First-principles data

compound  space group  functional  heat capacity at constant pressure at 300 K (r2SCAN) [J/(mol K)]  lab value
dinickel boride (Ni2B)  I4/mcm  r2SCAN, quasi-harmonic to first order, at constant pressure, with the electrons' part, if any  64.2  heat capacity 63.6 J/(mol K) (298 K)